K2NaNpO4 in P2/m, #10 was studied in r2SCAN+U, where its Np–O nearest-neighbor distance equals 1.98 Å, its Na–O nearest-neighbor distance equals 2.39 Å and its K–O nearest-neighbor distance equals 2.64 Å.
Within DFT (r2SCAN), Al2In3P2Sb3 in R3m, #160 is found to have a lowest zone-centre optic mode frequency (negative when imaginary) of 29.30 cm^-1.
Li3PO4 (100)/Cu2HgSiS4 (110) was studied in r2SCAN+rVV10 with HSE06 band edges, where its valence-band offset (Li3PO4 minus Cu2HgSiS4) equals -2.12 eV and its conduction-band offset (Li3PO4 minus Cu2HgSiS4) equals 4.20 eV.
The (210) surface of Mo2MnB2 in P4/mbm was studied in DFT (r2SCAN), where its E_vac − EF equals 4.56 eV.